Calculated properties

* CaNi2SiP (I4mm): DFT (r2SCAN) (remark: metallic, and in good metals electrons carry most of the heat) Pugh's ratio B/G 1.69, longitudinal sound velocity vL 6.66 km s⁻¹, vt 3.83 km s⁻¹, vm 4.26 km s⁻¹, ΘD 519 K, minimum lattice thermal conductivity κ_min 1.3 W/mK
* tetragonal Sc2MgNi (P4/mmm): DFT (r2SCAN) (remark: metallic, and in good metals electrons carry most of the heat) Pugh's ratio B/G 2.04, longitudinal sound velocity vL 5.46 km s⁻¹, vt 2.97 km s⁻¹, vm 3.32 km s⁻¹, ΘD 365 K, minimum lattice thermal conductivity κ_min 0.87 W/mK
* orthorhombic LaMg4Rh (Pmma): DFT (r2SCAN) (remark: metallic, and in good metals electrons carry most of the heat) Pugh's ratio B/G 2.15, longitudinal sound velocity vL 4.39 km s⁻¹, vt 2.35 km s⁻¹, vm 2.63 km s⁻¹, ΘD 274 K, minimum lattice thermal conductivity κ_min 0.62 W/mK
* orthorhombic La2Pt3 (Immm): DFT (r2SCAN) (remark: metallic, and in good metals electrons carry most of the heat) Pugh's ratio B/G 4.07, longitudinal sound velocity vL 3.40 km s⁻¹, vt 1.46 km s⁻¹, vm 1.65 km s⁻¹, ΘD 173 K, minimum lattice thermal conductivity κ_min 0.43 W/mK
* monoclinic Ni2Au2Zn3 (C2/m): DFT (r2SCAN) (remark: metallic, and in good metals electrons carry most of the heat) Pugh's ratio B/G 3.76, longitudinal sound velocity vL 4.06 km s⁻¹, vt 1.80 km s⁻¹, vm 2.03 km s⁻¹, ΘD 252 K, minimum lattice thermal conductivity κ_min 0.74 W/mK
* CdSO3 (R-3): DFT (r2SCAN) Pugh's ratio B/G 3.04, longitudinal sound velocity vL 4.32 km s⁻¹, vt 2.07 km s⁻¹, vm 2.32 km s⁻¹, ΘD 285 K, minimum lattice thermal conductivity κ_min 0.80 W/mK
* Sr2CuP2 (C2/m): DFT (r2SCAN) Pugh's ratio B/G 1.51, longitudinal sound velocity vL 5.14 km s⁻¹, vt 3.05 km s⁻¹, vm 3.38 km s⁻¹, ΘD 354 K, minimum lattice thermal conductivity κ_min 0.77 W/mK
* KAlF4 (P4/mmm): DFT (r2SCAN) Pugh's ratio B/G 3.06, longitudinal sound velocity vL 5.73 km s⁻¹, vt 2.74 km s⁻¹, vm 3.08 km s⁻¹, ΘD 385 K, minimum lattice thermal conductivity κ_min 1.1 W/mK